Computed values

rhombohedral Bi2Te3 (R-3m) by HSE06 + spin-orbit coupling → intrinsic carrier concentration at 300 K 1.3e+18 cm⁻³, intrinsic carrier concentration at 600 K 1.1e+19 cm⁻³, intrinsic carrier concentration at 900 K 3.1e+19 cm⁻³
RhPtPd4, (001) surface slab, thickness t ≈ 13 Å (ordered-cell indices), Ni substitution at the outermost Pd sites by HSE12s (remark: doubtful) → E_vac − EF 4.30 eV